DFT results

We ran PBEsol+DMFT on Ni2CoSi6 (#164) and found that its Sommerfeld coefficient γ is 3.501 mJ/(mol K²).

We ran r2SCAN on Zr70Ta14Si16 metallic glass (remark: a learned potential made the glass) and found that its density of states at the Fermi level is 0.93 per eV per atom and its bare linear-in-T coefficient of the electronic specific heat is 2.6 ×10⁻⁴ k_B/K per atom.

We ran r²SCAN+rVV10 on La4SnAs2Se (P2/m) and found that its distance to the convex hull is 52 meV/atom, its crystal binding energy relative to isolated atoms is 5.36 eV/atom, its density of states at the Fermi level is 0.19 per eV per atom, its unrenormalized Sommerfeld coefficient γ0 is 3.60 mJ/(mol K²), its density is 6.13 g cm⁻³ and its spin-orbit-corrected formation energy per atom is -1.716 eV/atom.

When RbYO2 (R-3m) is calculated with PBEsol, the lowest zone-center optical phonon frequency (negative if imaginary) is 75.71 cm⁻¹, the average linear CTE at 300 K is 12.62 ppm/°C, the in-plane (⊥ c) coefficient of linear thermal expansion at 300 K is 10.91 ppm/°C, the linear expansion coefficient α∥c at 300 K is 16.02 ppm/°C, the Grüneisen parameter at 300 K is 1.514 and the CP(T = 300 K) is 88.60 J/(mol K).

When the (110) face of Ir2FeTi3 (#123) (4.1 Å thin film) is calculated with PBEsol+DMFT, the Sommerfeld coefficient γ is 43.434 mJ/(mol K²).

When Pt4Rh4Mo (#1) is calculated with r2SCAN, the distance to the convex hull is 39 meV/atom, the crystal binding energy relative to isolated atoms is 5.74 eV/atom, the density of states at the Fermi level is 1.05 per eV per atom, the unrenormalized Sommerfeld coefficient γ0 is 22.14 mJ/(mol K²), the density is 16.34 g cm⁻³ and the spin-orbit-corrected formation energy per atom is -0.168 eV/atom.

We ran r2SCAN on Cu3Zn4Ga (Pmma) and found that its distance to the convex hull is 64 meV/atom, its crystal binding energy relative to isolated atoms is 2.61 eV/atom, its density of states at the Fermi level is 0.22 per eV per atom, its unrenormalized Sommerfeld coefficient γ0 is 4.08 mJ/(mol K²) and its density is 8.32 g cm⁻³.

When MnCo3Pt4 (Pmma) is calculated with r2SCAN, the distance to the convex hull is 61 meV/atom, the crystal binding energy relative to isolated atoms is 5.27 eV/atom, the density of states at the Fermi level is 0.54 per eV per atom, the unrenormalized Sommerfeld coefficient γ0 is 10.16 mJ/(mol K²), the density is 15.36 g cm⁻³ and the spin-orbit-corrected formation energy per atom is -0.243 eV/atom.

When In3AgBa (#63) is calculated with r2SCAN, the distance to the convex hull is 0.0 meV/atom, the crystal binding energy relative to isolated atoms is 2.89 eV/atom, the density of states at the Fermi level is 0.42 per eV per atom, the unrenormalized Sommerfeld coefficient γ0 is 5.00 mJ/(mol K²) and the density is 6.94 g cm⁻³.

We ran r²SCAN+rVV10 on ZrCr2Tl3Se6 (#12) and found that its distance to the convex hull is 18 meV/atom, its crystal binding energy relative to isolated atoms is 3.93 eV/atom, its density of states at the Fermi level is 0.20 per eV per atom, its unrenormalized Sommerfeld coefficient γ0 is 5.6 mJ/(mol K²), its density is 7.30 g cm⁻³ and its spin-orbit-corrected formation energy per atom is -0.840 eV/atom.

We ran PBEsol+DMFT on FeRh5 (#123) (under 5 GPa) (remark: not the ground state) and found that its Sommerfeld coefficient γ is 42.402 mJ/(mol K²).

We ran r2SCAN on CuSn with iron occupying 2 out of 10 copper sites and antimony occupying 2 out of 10 tin sites and found that its relative formation volume is -6.14 %, its ΔHf is -0.00228 eV/atom and its energy above competing phases is 0.039 eV/atom.

We ran harmonic phonons (r²SCAN+U, with PBEsol+U's Born charges) on Cu2FeO5B (#14) and found that its vibrational entropy at 298 K (r2SCAN+U) is 153.9 J/(mol K), its phonon heat capacity at 298 K in the harmonic approximation (r2SCAN+U) is 157.5 J/(mol K), its r2SCAN+U frequency of the lowest cell-doubling zone-boundary phonon (imaginary modes listed as negative) is 34 cm⁻¹, its r2SCAN+U top-to-bottom frequency ratio of the first phonon gap (1 if gapless) is 1.03, its ω_max(Γ) (r2SCAN+U, no LO-TO splitting) is 1352 cm⁻¹ and its wavenumber of the largest imaginary mode at the r²SCAN+U level (written as negative, 0 if absent) is 0 cm⁻¹.

We ran r2SCAN on NbYO4 (#141) and found that its Cv(50 K) is 21.0 J/(mol K), its Cv(100 K) is 58.2 J/(mol K), its Cv(200 K) is 96.6 J/(mol K), its Cv(298 K) is 115.2 J/(mol K), its Cv(600 K) is 138.0 J/(mol K) and its Cv(1000 K) is 145.2 J/(mol K).

We ran r2SCAN on Pt2AuSn4 (R-3m) and found that its distance to the convex hull is 0.0 meV/atom, its crystal binding energy relative to isolated atoms is 4.39 eV/atom, its density of states at the Fermi level is 0.31 per eV per atom, its unrenormalized Sommerfeld coefficient γ0 is 5.04 mJ/(mol K²), its density is 11.42 g cm⁻³ and its spin-orbit-corrected formation energy per atom is -0.397 eV/atom.

When the (110) face of Ni5Pt4 (#12) (6.7 Å thin film) is calculated with PBEsol+DMFT, the Sommerfeld coefficient γ is 109.08 mJ/(mol K²).

When ThPb5K3F17 (#6) (element: F) is calculated with PET-MAD, harmonic, on a structure that the potential relaxed and DFT didn't, the vibrational entropy at 298 K by a learned potential is 892 J/(mol K), the average vibrational frequency of F from a machine-learning potential is 221 cm⁻¹ and the mean force constant of F from a machine-learned potential is 63 N/m.

When PdNi2MnN (#123) is calculated with r2SCAN, the distance to the convex hull is 0.0 meV/atom, the crystal binding energy relative to isolated atoms is 4.55 eV/atom, the density of states at the Fermi level is 0.57 per eV per atom, the unrenormalized Sommerfeld coefficient γ0 is 6.65 mJ/(mol K²) and the density is 8.62 g cm⁻³.

We ran r2SCAN on ZnCu2Sr2O2S2 (#139) and found that its phonon entropy Sph(50 K) is 35.1 J/(mol K), its phonon entropy Sph(100 K) is 103.5 J/(mol K), its phonon entropy Sph(200 K) is 214.2 J/(mol K), its phonon entropy Sph(298 K) is 292.5 J/(mol K), its phonon entropy Sph(600 K) is 441.0 J/(mol K) and its phonon entropy Sph(1000 K) is 554.4 J/(mol K).

We ran r2SCAN on SnGa3Zn4Ba2 (#115) and found that its distance to the convex hull is 63 meV/atom, its crystal binding energy relative to isolated atoms is 2.56 eV/atom, its density of states at the Fermi level is 0.41 per eV per atom, its unrenormalized Sommerfeld coefficient γ0 is 9.7 mJ/(mol K²), its density is 6.30 g cm⁻³ and its spin-orbit-corrected formation energy per atom is -0.391 eV/atom.

We ran r2SCAN on SnNi3Sb5 (#10) and found that its distance to the convex hull is 5 meV/atom, its crystal binding energy relative to isolated atoms is 3.51 eV/atom, its density of states at the Fermi level is 0.36 per eV per atom, its unrenormalized Sommerfeld coefficient γ0 is 7.65 mJ/(mol K²), its density is 7.93 g cm⁻³ and its spin-orbit-corrected formation energy per atom is -0.180 eV/atom.

When SnInSc (#14) is calculated with r2SCAN, the distance to the convex hull is 54 meV/atom, the crystal binding energy relative to isolated atoms is 3.66 eV/atom, the density of states at the Fermi level is 0.37 per eV per atom, the unrenormalized Sommerfeld coefficient γ0 is 2.58 mJ/(mol K²), the density is 6.47 g cm⁻³ and the spin-orbit-corrected formation energy per atom is -0.436 eV/atom.

When Ni3As (#63) is calculated with r2SCAN, the distance to the convex hull is 40 meV/atom, the crystal binding energy relative to isolated atoms is 4.36 eV/atom, the density of states at the Fermi level is 0.70 per eV per atom, the unrenormalized Sommerfeld coefficient γ0 is 6.60 mJ/(mol K²) and the density is 8.80 g cm⁻³.

When TlMg31Ge16 (#217) (element: Tl) is calculated with a learned potential, harmonic, on a structure that the potential relaxed and DFT didn't, the upper-to-lower edge frequency ratio of the lowest phonon band gap (machine-learning potential, 1 if no gap) is 1, the zero-point energy from a machine-learned potential is 35.0 meV/atom, the vibrational entropy at 298 K by a learned potential is 1445 J/(mol K), the average vibrational frequency of Tl from a machine-learning potential is 71 cm⁻¹ and the one-dimensional root-mean-square displacement of thallium at 298 K (MLIP) is 0.101 Å.